Compound & Symmetry & System & lab value & Theory & Result \\
\hline
YScIn2Te4 & P2/m & - & - & HSE06 & calculated band gap including spin-orbit coupling 0.00 eV \\
U₂Mo₃Si₄ & P2₁/c & - & - & r2SCAN & calculated band gap including spin-orbit coupling 0.00 eV \\
ordered NaIn₀.₅Ga₀.₅Ge₂N₄ & P1 & - & - & HSE06 & calculated band gap including spin-orbit coupling 2.88 eV \\
Cr₂Rh₈Pt & C2/m & - & - & r2SCAN & calculated band gap including spin-orbit coupling 0.00 eV \\
ScHfSnC & P6₃mc & - & - & r2SCAN & calculated band gap including spin-orbit coupling 0.00 eV \\
MgPtP & Pmc21 & - & - & HSE06 & calculated band gap including spin-orbit coupling 0.00 eV \\
Nb₆RhPt₅ & Immm & - & - & r2SCAN & calculated band gap including spin-orbit coupling 0.00 eV \\
Mg₃BiSb₅ & I2₁2₁2₁ & temperature: 900, carriers: electrons, doping: 19 & - & r2SCAN's bands with HSE06's correction to the gap (with spin-orbit coupling) & calculated band gap including spin-orbit coupling 1.11 eV \\
Cu₂InTe₂S & Cc & - & - & HSE06 & calculated band gap including spin-orbit coupling 0.00 eV \\
BiIn₂SbTe₄ & P2/m & - & - & HSE06 & calculated band gap including spin-orbit coupling 0.00 eV \\
ordered Hf₁.₅Zr₀.₅Si & Fmm2 & - & - & r2SCAN & calculated band gap including spin-orbit coupling 0.00 eV \\
Ge(Se₀.₆₂₅S₀.₃₇₅)₂ & I4̄2d & random solid solution & - & HSE06 & calculated band gap including spin-orbit coupling 2.62 eV; calculated minimum direct energy gap 3.00 eV; calculated band gap bowing parameter 0.67 eV \\
Cs4CmO4 & C2/m & - & - & r2SCAN+rVV10 & calculated band gap including spin-orbit coupling 0.70 eV \\
Cs₂URe₃O₁₂ & R3̄m & - & - & r2SCAN+U & calculated band gap including spin-orbit coupling 0.00 eV \\
CoTeSe₂ & P2₁/m & - & - & HSE06 & calculated band gap including spin-orbit coupling 0.00 eV \\
Y2Pt9Sn & P4/mmm & - & - & r2SCAN & calculated band gap including spin-orbit coupling 0.00 eV \\
Fe₄RhAu & F4̄3m & - & - & r2SCAN & calculated band gap including spin-orbit coupling 0.00 eV \\
Ca₃Bi₂O₇ & Cmc2₁ & - & - & HSE06 & calculated band gap including spin-orbit coupling 0.00 eV \\
VTe₅ & Cmcm & - & - & r2SCAN+rVV10 & calculated band gap including spin-orbit coupling 0.00 eV \\
Cs₄CaCd₃F₁₂ & Im3̄m & - & - & HSE06 & calculated band gap including spin-orbit coupling 5.99 eV \\
Pd4SbAs & Cmc21 & - & - & r2SCAN & calculated band gap including spin-orbit coupling 0.00 eV \\
Fr2Hg2F7 & C2/m & - & - & r2SCAN & calculated band gap including spin-orbit coupling 0.00 eV \\
YIrSi & Pnma & - & band gap = 0 eV (a metal, no gap) & r2SCAN & calculated band gap including spin-orbit coupling 0.00 eV \\
LiCd₂Al₅Te₁₀ & C2 & - & - & HSE06 & calculated band gap including spin-orbit coupling 2.32 eV \\
ZnSn₀.₁₂₅Si₀.₈₇₅P₂ & I4̄2d & random solid solution & - & HSE06 & calculated band gap including spin-orbit coupling 1.94 eV \\
ScRhSb2 & P-3m1 & - & - & HSE06 & calculated band gap including spin-orbit coupling 0.00 eV \\
Rb4LaNp3O12 & Im-3m & - & - & r2SCAN & calculated band gap including spin-orbit coupling 0.36 eV \\
Ba₃Ni₂Sb₄ & C2/m & - & - & r2SCAN+rVV10 & calculated band gap including spin-orbit coupling 0.00 eV \\
Zr3C2Bi & P63/mmc & - & - & r2SCAN & calculated band gap including spin-orbit coupling 0.00 eV \\
InGaAs (37.8% In) & F4̄3m & random solid solution & - & HSE06 & calculated band gap including spin-orbit coupling 0.83 eV; calculated band gap bowing parameter 0.58 eV \\
Rb₄MnSbCl₁₂ & P4/mmm & - & - & HSE06 & calculated band gap including spin-orbit coupling 1.01 eV \\
CaHfBi₂ & R3̄m & - & - & r2SCAN+rVV10 & calculated band gap including spin-orbit coupling 0.00 eV \\